Computed values

Within r2SCAN+rVV10, CeEuAgTe3 (space group Cmcm) is found to have a first-neighbor distance r(Ag–Te) of 2.79 angstrom, a first-neighbor distance r(Ce–Te) of 3.19 angstrom and a first-neighbor distance r(Eu–Te) of 3.29 angstrom. intermetallic La2Ni9Al (space group Cmmm) was studied in r²SCAN, where its distance between nearest nickel atoms equals 2.45 angstrom, its first-neighbor distance r(Ni–Al) equals 2.47 angstrom and its first-neighbor distance r(La–Ni) equals 2.83 angstrom.